First-principles data

Within r2SCAN+rVV10, PdHg(101) [P4/mmm]/V2O5(001) [P21/m] (remark: this method failed a lab check: work of separation) is found to have a work of separation of 0.72 J m⁻². Within r2SCAN+rVV10, GeO2(10-10) [P3121]/SnWO4(010) [Pnna] is found to have a work of separation of 1.44 J m⁻² and a d_min (film–substrate) of 1.99 Å. Within r2SCAN+rVV10, Si3N4(10-10) [P63/m]/BN(0001) [P63/mmc] is found to have a work of separation of 0.58 J m⁻², a d_min (film–substrate) of 1.99 Å and an interface dipole Δ of 1.73 eV. Within r2SCAN+rVV10, CuS(0001) [P63/mmc]/MoSi2(001) [I4/mmm] is found to have a work of separation of 1.84 J m⁻², a d_min (film–substrate) of 2.25 Å and a ΔΦ (CuS relative to MoSi2) of 1.03 eV. RbGeI3(100) [Pm-3m]/Bi2OS2(001) [P4/nmm] was studied in r2SCAN+rVV10, where its work of separation equals 0.253 J m⁻², its d_min (film–substrate) equals 2.78 Å and its interface dipole Δ equals 1.00 eV. Within r2SCAN+rVV10, TiAl3(112) [I4/mmm]/Cs2PbCl6(100) [Fm-3m] (remark: this method failed a lab check: work of separation) is found to have a work of separation of 0.61 J m⁻². CsS(011) [Immm]/CaBr2(110) [Pnnm] was studied in r2SCAN+rVV10, where its work of separation equals 0.145 J m⁻², its d_min (film–substrate) equals 3.57 Å and its interface dipole Δ equals -0.275 eV. Within r2SCAN+rVV10, CaSe(100) [Fm-3m]/NiO(100) [Fm-3m] is found to have a work of separation of 0.68 J m⁻², a d_min (film–substrate) of 2.74 Å and an interface dipole Δ of 0.29 eV. YB4(100) [P4/mbm]/CaZn2As2(0001) [P-3m1] was studied in r2SCAN+rVV10 (remark: this method failed a lab check: work of separation), where its work of separation equals 2.05 J m⁻². PbSe(110) [Fm-3m]/SrCN2(11-20) [R-3m] was studied in r2SCAN+rVV10, where its work of separation equals 0.823 J m⁻², its d_min (film–substrate) equals 2.53 Å and its interface dipole Δ equals 1.27 eV. Within r2SCAN+rVV10, GaN(11-20) [P63mc]/Si3Ge(112) [P-4m2] [diamond structure (110)] is found to have a work of separation of 2.41 J m⁻², a d_min (film–substrate) of 1.78 Å and an interface dipole Δ of -0.49 eV. GeS(001) [Pnma]/BaZnF4(010) [Cmc21] was studied in r2SCAN+rVV10, where its work of separation equals 0.185 J m⁻², its d_min (film–substrate) equals 2.82 Å and its interface dipole Δ equals 0.194 eV.